- tetragonal BiZr (P4/nmm): r²SCAN+rVV10 nearest neighbours (Zr–Bi) 3.01 Å